First-principles data

Zr<sub>4</sub>TiCo in P4/mcc
functional: r²SCAN
cell volume: 241.6 Å³
number of atoms in the cell: 12
volume per atom: 20.13 Å³

PtGe in R-3m
functional: PET-MAD-S 1.6 (machine-learned potential)
remark: doubtful: it relaxed to a cell whose proportions differ from the given one's by over 8%
unit cell volume (hexagonal axes): 273.2 Å³
number of formula units Z: 6
volume per atom: 22.77 Å³